crystal	space group	case	functional	remark	result	experimental value
MgTaRh<sub>2</sub>	P4/mmm, No. 123	-	DFT (r2SCAN)	-	atomic volume 15.6 Å3/atom	-
C<sub>13</sub>H<sub>21</sub>ClO<sub>4</sub>	P-1, No. 2	-	r2SCAN+rVV10	-	bulk/shear modulus ratio 2.45; longitudinal wave velocity 3.57 km/s; v<sub>t</sub> 1.83 km/s; Debye velocity 2.05 km/s; θ<sub>Debye</sub> 300 K; theoretical minimum κ<sub>L</sub> 0.97 W/(m·K)	-
sulvanite-type Cu<sub>3</sub>VTe<sub>4</sub>	P-43m, No. 215	-	DFT (PBEsol)	-	atomic volume 24.4 Å3/atom	-
quartz-type AlAsO<sub>4</sub>	-	temperature: 300	hybrid DFT (HSE06)	-	largest eigenvalue of the κ<sub>l</sub> tensor at 300 K (HSE06 + BTE) 5.76 W/(m·K); average lattice thermal conductivity without isotope scattering at 300 K from the Boltzmann transport equation using HSE06 3.85 W/(m·K); proportion of heat-carrying phonon scattering due to 4-phonon interactions at 300 K (Peierls-Boltzmann equation, HSE06 hybrid functional) 31.7 %; phonon mean-free-path at a normalised accumulated thermal conductivity of 0.5 at 300 K (Peierls–Boltzmann equation, HSE06) 35.4 nm; a-axis lattice thermal conductivity at 300 K (BTE, HSE06) 2.90 W/(m·K); bb component of the lattice thermal conductivity tensor at 300 K (BTE with HSE06 force constants) 2.90 W/(m·K)	-
Ca<sub>2</sub>Au<sub>7</sub>Ga<sub>2</sub>	C2/m, No. 12	-	DFT (r2SCAN)	-	EFG V<sub>zz</sub> (Ca) 3.29 ×10²¹ V/m²; Ca quadrupolar asymmetry parameter η<sub>Q</sub> 0.29; magnitude of e²qQ/h at the Ca site 3.24 MHz; highest Ca NQR frequency 0.689 MHz; EFG V<sub>zz</sub> (Ga) 9.97 ×10²¹ V/m²; Ga quadrupolar asymmetry parameter η<sub>Q</sub> 0.07	-
NiMn<sub>2</sub>Se<sub>4</sub>	Fd-3m, No. 227	-	DFT (r2SCAN)	-	magnetization 0.50 T; degree of spin polarisation at the Fermi energy 95 %	-
strontium pyroniobate (010) [Cmc2<sub>1</sub>] covered by strontium titanate (110) [Pm-3m]	-	-	r2SCAN+rVV10	-	work of separation 1.10 J/m2; minimum atom–atom distance between film and substrate 2.39 angstrom; dipole potential step across the interface 0.100 eV	-
Nb3SI3Br4	P3m1	-	r2SCAN+rVV10	-	ab-plane effective electron mass 4.9 m_0; c-axis electron effective mass 1.2 m_0	-
P-3m1 Co2AlSi2(01-11) on Immm Na2PtO2(001)	-	-	r2SCAN+rVV10 with HSE06 band edges	this method failed a lab check: a barrier's change between two metals on one substrate	Schottky barrier Φ<sub>n</sub> 1.06 eV; Schottky barrier Φ<sub>p</sub> 2.13 eV	-
SrCaPb<sub>2</sub>TeS<sub>3</sub>	Pm, No. 6	lattice parameters set to SrCaSn<sub>2</sub>TeS<sub>3</sub> values	DFT (r2SCAN)	-	static ε<sub>r</sub> 23.1	-
Cr<sub>3</sub>C<sub>2</sub>	Pnma, No. 62	-	DFT (PBEsol)	-	spin magnetic moment μ<sub>S</sub> on the chromium atom 0.00 μB; spin magnetic moment μ<sub>S</sub> on the carbon atom 0.00 μB	-
SrLuAgTe3	Cmcm	-	r2SCAN+rVV10	-	elastic shear modulus 17 GPa; Young's modulus E 46 GPa	-
RbKNaAs	F-43m, No. 216	-	MACE-MPA-0 (machine-learned potential)	-	formation enthalpy -0.29 eV/atom	-
Zr<sub>2</sub>NiSi	Amm2, No. 38	-	DFT (r2SCAN)	-	optical dielectric constant (real part, 633 nm) -3.5; imaginary permittivity ε″ at 633 nm 22	-
Yb2RuB6	Pbam	-	DFT (r2SCAN)	-	formation enthalpy -0.64 eV/atom	-
Li<sub>2</sub>Si<sub>2</sub>O<sub>5</sub>	P2/c, No. 13	-	DFT (r2SCAN)	-	elastic shear modulus 40 GPa; Young's modulus E 102 GPa	Li2Si2O5 (amorphous): shear modulus = 30 GPa, Young's modulus = 81.1 GPa
Co<sub>4</sub>Ga<sub>3</sub>Ge	R3, No. 146	-	DFT (r2SCAN)	-	first-neighbor distance r(Co–Ge) 2.33 angstrom; first-neighbor distance r(Co–Ga) 2.38 angstrom	-
C<sub>5</sub>H<sub>5</sub>CuN<sub>4</sub>	Pca2<sub>1</sub>, No. 29	-	r2SCAN+rVV10	-	EFG V<sub>zz</sub> (Cu) -3.83 ×10²¹ V/m²; Cu quadrupolar asymmetry parameter η<sub>Q</sub> 0.26; magnitude of e²qQ/h at the Cu site 20.4 MHz; highest Cu NQR frequency 10.3 MHz	-
Ba<sub>2</sub>Pt<sub>6</sub>BP	R-3m, No. 166	-	DFT (r2SCAN)	-	reflectivity (450 nm) 47 %; reflectivity (550 nm) 52 %; reflectivity (633 nm) 54 %; reflectivity (650 nm) 54 %	-
MgYZnGe<sub>2</sub>	P3m1, No. 156	-	DFT (PBEsol)	-	lowest zone-center optical phonon frequency (negative if imaginary) 94.01 1/cm; e-ph resistivity at 300 K (I ∥ ab) 18.15 μΩ cm; phonon resistivity ρ<sub>ph</sub> parallel to c at T = 300 K 17.95 μΩ cm; λ 0.369; conduction-electron mean free path at 300 K 9.109 nm	-
amorphous Si83Al12Ti5 oxide	-	-	a learned potential	-	mass density (ρ) 2.241 g/cm³; number density (ρ<sub>N</sub>) 66.135 atoms/nm³; average cation CN 4.021	-
TlPr<sub>7</sub>V<sub>4</sub>O<sub>16</sub>(AsO<sub>4</sub>)<sub>4</sub>	I-42m, No. 121	-	DFT (r2SCAN)	-	atomic volume 14.5 Å3/atom	-
La<sub>5</sub>Co<sub>2</sub>Cu<sub>5</sub>	C2/m, No. 12	-	DFT (r2SCAN)	-	first-neighbor distance r(Co–Cu) 2.45 angstrom; d<sub>NN</sub>(Cu–Cu) 2.61 angstrom; first-neighbor distance r(La–Co) 2.80 angstrom	-
θ-Al<sub>2</sub>O<sub>3</sub>	-	N<sub>O</sub>-Si<sub>Al</sub> associate	DFT (r2SCAN)	-	double donor level (+1/+2) above E<sub>v</sub> -0.58 eV; donor level (0/+1) above E<sub>v</sub> 0.91 eV	-
Ba<sub>5</sub>Sb<sub>2</sub>O<sub>10</sub>	Cmc2<sub>1</sub>, No. 36	121Sb Mössbauer parameters	DFT (r2SCAN)	-	average isomer shift relative to InSb 7.49 mm/s	-
Cd3ZnSe2Te2	P3m1	-	DFT (PBEsol)	doubtful: the gap is so narrow that the bands may be inverted	hole effective mass (harmonic mean over directions) 0.146 m_0	-
Li<sub>3</sub>Y<sub>2</sub>BiSe<sub>6</sub>	C2/m, No. 12	-	DFT (r2SCAN)	-	electron effective mass m* 0.66 m_0	-
GdBiSe<sub>3</sub>	Pnma, No. 62	-	DFT (r2SCAN)	-	elastic shear modulus 21 GPa; Young's modulus E 53 GPa	-
NaGaS<sub>2</sub>	I-42d, No. 122	lattice parameters set to AgGaS<sub>2</sub> values	DFT (r2SCAN)	-	lowest zone-center optical phonon frequency (negative if imaginary) 58.48 1/cm; ⟨ε<sub>∞</sub>⟩ 4.227; long-wavelength index of refraction (isotropic average) 2.056; double refraction (n<sub>e</sub> − n<sub>o</sub>) 0.102	-
Y<sub>2</sub>W<sub>2</sub>O<sub>9</sub>	P2<sub>1</sub>/c, No. 14	-	DFT (r2SCAN)	-	atomic volume 12.1 Å3/atom	-
Y<sub>2</sub>CuGe<sub>6</sub>	Amm2, No. 38	-	DFT (r2SCAN)	-	ε<sub>2</sub>^inter(0.5 eV) 78; ε<sub>2</sub>^inter(0.75 eV) 75; ε<sub>2</sub>^inter(1 eV) 49; ε<sub>2</sub>^inter(1.25 eV) 34; ε<sub>2</sub>^inter(1.5 eV) 31; ε<sub>2</sub>^inter(2 eV) 23	-
V<sub>6</sub>PtAu	Pm-3, No. 200	-	DFT (r2SCAN)	-	density of states at the Fermi energy 0.85 per eV per atom	-